First-principles data

According to r2SCAN, harmonic, at constant volume, ZrHfO4 in I-4m2, tetragonal has a harmonic phonon specific heat C_ph at 298 K using the r2SCAN functional of 114.0 J/(mol K). At the PBEsol+DMFT level, the (100) face of NiTiGeSi in Pmn2_1, orthorhombic (3.8 Å thick film) shows a Sommerfeld coefficient γ of 5.624 mJ/(mol K²). According to r²SCAN, Al8Mn4Hf in I4/mmm, tetragonal has an energy above the ground-state hull of 34 meV atom⁻¹, a cohesive energy of the solid of 4.01 eV per atom, a density of states at the Fermi energy of 0.46 per eV per atom, a band value of the electronic specific heat coefficient of 14.2 mJ/(mol K²), a crystallographic density D_x of 5.30 g/cm³ and a formation enthalpy with spin-orbit coupling of -0.316 eV per atom. According to r²SCAN, MnNdSbO in P4/nmm, tetragonal has a constant-volume heat capacity at 50 K of 29.6 J/(mol K), a constant-volume heat capacity at 100 K of 58.0 J/(mol K), a constant-volume heat capacity at 200 K of 82.4 J/(mol K), a constant-volume heat capacity at 298 K of 90.8 J/(mol K), a constant-volume heat capacity at 600 K of 97.2 J/(mol K) and a constant-volume heat capacity at 1000 K of 98.8 J/(mol K). At the r²SCAN level, CuPt2Rh in P4/mmm, tetragonal shows an energy above the ground-state hull of 22 meV atom⁻¹, a cohesive energy of the solid of 5.27 eV per atom, a density of states at the Fermi energy of 0.68 per eV per atom, a band value of the electronic specific heat coefficient of 6.40 mJ/(mol K²), a crystallographic density D_x of 16.4 g/cm³ and a formation enthalpy with spin-orbit coupling of -0.091 eV per atom. At the r²SCAN level, RhSr2Ge2 in C2/m, monoclinic shows an energy above the ground-state hull of 71 meV atom⁻¹, a cohesive energy of the solid of 4.05 eV per atom, a density of states at the Fermi energy of 0.40 per eV per atom, a band value of the electronic specific heat coefficient of 4.75 mJ/(mol K²) and a crystallographic density D_x of 5.66 g/cm³. According to r2SCAN+rVV10, Sn4TeS3 in Pm has a S_vib(50 K) of 61.6 J/(mol K), a S_vib(100 K) of 142.4 J/(mol K), a S_vib(200 K) of 257.6 J/(mol K), a S_vib(298 K) of 332.0 J/(mol K), a S_vib(600 K) of 468.0 J/(mol K) and a S_vib(1000 K) of 569.6 J/(mol K). According to r2SCAN+rVV10, Mg2AgRb3Br9 in P-3m1, trigonal has an energy above the ground-state hull of 57 meV atom⁻¹, a cohesive energy of the solid of 3.03 eV per atom, a density of states at the Fermi energy of 0.18 per eV per atom, a band value of the electronic specific heat coefficient of 6.5 mJ/(mol K²) and a crystallographic density D_x of 4.15 g/cm³. According to PBEsol+DMFT, LaCoNiAs2 in I-4m2 (-3% uniaxial strain along [001], other dimensions held) has a Sommerfeld coefficient γ of 14.645 mJ/(mol K²). At the r²SCAN level, KNa2ZnF6 in P21/c shows an energy above the ground-state hull of 44 meV atom⁻¹, a cohesive energy of the solid of 3.55 eV per atom, a density of states at the Fermi energy of 0.47 per eV per atom, a band value of the electronic specific heat coefficient of 11.2 mJ/(mol K²) and a crystallographic density D_x of 3.17 g/cm³. According to r2SCAN+rVV10, Ag3Na2Cl8 in C2/m, monoclinic has a S_vib(50 K) of 87 J/(mol K), a S_vib(100 K) of 214 J/(mol K), a S_vib(200 K) of 400 J/(mol K), a S_vib(298 K) of 521 J/(mol K), a S_vib(600 K) of 742 J/(mol K) and a S_vib(1000 K) of 907 J/(mol K). At the PBEsol+DMFT level, the (110) face of Al5Ni2Co2Ru in P4mm, tetragonal (4.1 Å thick film) shows a Sommerfeld coefficient γ of 45.65 mJ/(mol K²).